First-principles data

compound & symmetry & theory & result \\
\hline
BaZnSi2N4 & I-4 & PET-MAD-S 1.6 (machine-learned potential) & cell volume (Z = 2) 202.1 Å³ \\
TiCu2Au2 & C2/m & r2SCAN & unit-cell volume 147.3 Å³; number of atoms in the cell 10 \\
Ra2AsI & R-3m & HSE06 & cell volume (hexagonal axes, Z = 3) 552.6 Å³ \\
Sr3SnGe2F18 & R32 & SevenNet-l3i5+D3(BJ) (machine-learned potential) & unit cell volume (hexagonal axes, Z = 3) 1158 Å³; volume per atom 16.08 Å³ \\
In2AlAs2N & Imm2 & BEEF-vdW & conventional cell volume (Z = 2) 266.7 Å³ \\
Gd2SeI2 & R-3m & r2SCAN+rVV10 & unit-cell volume (hexagonal axes) 478.9 Å³; number of atoms in the cell 15; volume per atom 31.93 Å³ \\
K2ThCl6 & P2_1/c & r2SCAN+rVV10 & cell volume V (18 atoms) 562.5 Å³ \\
BSbGaAl2As5 & R3m & PET-OMat-S (machine-learned potential) & conventional cell volume (hexagonal axes, Z = 3) 701.5 Å³; volume per atom 23.38 Å³ \\
RbBa2F5 & C2/c & r2SCAN & volume of the unit cell (32 atoms) 729.6 Å³ \\
TiSn3O8 & Immm & HSE06 & cell volume (Z = 2) 279.0 Å³ \\
rock-salt YbTe & - & r2SCAN+rVV10 & cell volume (Z = 4) 246.9 Å³; volume per atom 30.86 Å³ \\
Cd5S4Se & C2/m & SevenNet-l3i5 (machine-learned potential) & unit cell volume 429.4 Å³; number of atoms in the cell 20; volume per atom 21.47 Å³ \\
Sr2AsI & R-3m & r2SCAN & unit-cell volume (hexagonal axes, Z = 3) 434.2 Å³ \\
LiTcO4 & P2_1/c & r2SCAN+rVV10 & unit-cell volume (Z = 4) 320.6 Å³; volume per atom 13.36 Å³ \\
OsBi2 & Pnnm & r2SCAN & unit cell volume (6 atoms) 145.7 Å³; volume per atom 24.28 Å³ \\
C3Br3N3 & C2/c & HSE06+D3(BJ) & unit cell volume 682.8 Å³; number of atoms in the cell 36 \\
LaNb3O9 & Pna2_1 & PBEsol & volume of the conventional unit cell 722.8 Å³; number of formula units Z 4 \\
C13H16O4S2 & P2_1 & r2SCAN+rVV10 & volume of the unit cell (70 atoms) 669.9 Å³ \\
NbP & I4_1md & PBE & cell volume 127.8 Å³; number of atoms in the cell 8 \\
Rh2Sn & Pnma & r2SCAN & unit-cell volume (12 atoms) 188.6 Å³ \\
Ca2MgTeO6 & P21/c & r2SCAN & volume of the conventional unit cell (Z = 2) 233.4 Å³ \\
wurtzite MgTe & - & r2SCAN+rVV10 & volume of the unit cell 133.7 Å³; number of atoms in the cell 4 \\
InS & C2/m & r2SCAN+rVV10 & volume of the unit cell (Z = 4) 187.8 Å³ \\
V2Fe & P-3m1 & LDA & unit cell volume 68.47 Å³; number of formula units Z 2 \\